formula & symmetry & method & result \\
\hline
HfRu$_2$Ge & Fm$\bar{3}$m & DFT (r2SCAN) & cell volume 240.1 Å³; number of atoms in the cell 16; volume per atom 15.01 Å³ \\
Hf2S & P63/mmc & PET-OMat-S (machine-learned potential) & cell volume (Z = 2) 116.9 Å³; volume per atom 19.48 Å³ \\
Bi(HSeO$_3$)(SeO$_3$) & Cmc2$_1$ & r²SCAN+D4 & cell volume 668.0 Å³; number of formula units Z 4; volume per atom 16.70 Å³ \\
LiHgBiF6 & P3 & DFT (r2SCAN) & cell volume 110.0 Å³; number of atoms in the cell 9 \\
Sc2BeBSe & P-6m2 & DFT (r2SCAN) & cell volume 75.25 Å³; number of formula units Z 1 \\
Ga(CO$_3$)F & P2$_1$/c & r²SCAN+rVV10 & cell volume (Z = 4) 277.2 Å³ \\
SrCa$_2$NSb & P4/mmm & DFT (r2SCAN) & cell volume (Z = 1) 122.7 Å³; volume per atom 24.54 Å³ \\
WOs & P4/mmm & DFT (r2SCAN) & cell volume 29.98 Å³; number of atoms in the cell 2 \\
B1 cesium fluoride & - & DFT-PBEsol & cell volume 210.0 Å³; number of atoms in the cell 8; volume per atom 26.26 Å³ \\
Mg$_2$Pb$_2$SbPAs$_2$ & P1 & PET-OMAD-S (machine-learned potential) & cell volume 474.7 Å³; number of formula units Z 2; volume per atom 29.67 Å³ \\
TaNb$_2$Re$_3$ & Cmmm & DFT (r2SCAN) & cell volume 194.6 Å³; number of formula units Z 2 \\
Ti$_2$O$_3$(SO$_4$) & Cccm & hybrid DFT (HSE06) & cell volume (Z = 4) 713.6 Å³; volume per atom 17.84 Å³ \\
magnesium germanium nitride (MgGeN$_2$) & R3m & PET-OMAD-S (machine-learned potential) & cell volume (hexagonal axes, 12 atoms) 143.7 Å³ \\
dicalcium aluminate (Ca$_2$Al$_2$O$_5$) & Fmmm & hybrid DFT (HSE06) & cell volume 819.6 Å³; number of atoms in the cell 72 \\
W2SeTe3 & P3m1 & rev-vdW-DF2 & cell volume 150.2 Å³; number of atoms in the cell 6; volume per atom 25.04 Å³ \\
3R-zirconium dichloride & - & r²SCAN+D3 & cell volume (hexagonal axes, 9 atoms) 192.7 Å³ \\
V3Ru & Cmcm & PET-MAD-S 1.6 (machine-learned potential) & cell volume 211.8 Å³; number of formula units Z 4 \\
GeV$_2$S$_5$ & P$\bar{4}$m2 & r²SCAN+rVV10 & cell volume (Z = 8) 1203 Å³ \\
LaAuOS & Cmme & DFT (LDA) & cell volume 292.6 Å³; number of formula units Z 4 \\
bcc cadmium metal & - & PET-MAD-S 1.6 (machine-learned potential) & cell volume 43.68 Å³; number of atoms in the cell 2 \\
InGaAlP$_3$ & I4mm & DFT-PBEsol & cell volume (12 atoms) 227.0 Å³ \\
TlCuAu4S3 & Ibam & r²SCAN+rVV10 & cell volume (36 atoms) 753.8 Å³; volume per atom 20.94 Å³ \\
ZrPtSi$_2$ & Pmn2$_1$ & PET-MAD-S 1.6 (machine-learned potential) & cell volume (8 atoms) 126.0 Å³ \\
Y$_2$ScIrGa$_3$Sn$_2$ & Amm2 & DFT (r2SCAN) & cell volume (18 atoms) 378.7 Å³ \\